CsOH (R3m) by r2SCAN → conventional cell volume (hexagonal axes, Z = 3) 190.9 Å³
Ba2ZnO3 (Immm) by MACE-MPA-0 (machine-learned potential) → conventional cell volume (Z = 2) 218.4 Å³
B5NPAs3 (Imm2, No. 44) by HSE06 → conventional cell volume (Z = 2) 229.6 Å³, volume per atom 11.48 Å³
Li5NI2 (Immm) by r2SCAN → conventional cell volume (Z = 2) 322.5 Å³, volume per atom 20.15 Å³
RbAu (Pm-3m) by r²SCAN+rVV10 → conventional cell volume 65.36 Å³, number of formula units Z 1
Na2RbCsS2 (P4mm, No. 99) by PBEsol → conventional cell volume 170.3 Å³, number of formula units Z 1
Ca2Ge2Te3Se (Pm) by PET-MAD-S 1.6 (machine-learned potential) → conventional cell volume (8 atoms) 232.0 Å³
Bi2Zn2InTl (Cm, No. 8) by PET-OMAD-S (machine-learned potential) → conventional cell volume 1214 Å³, number of atoms in the cell 48, volume per atom 25.28 Å³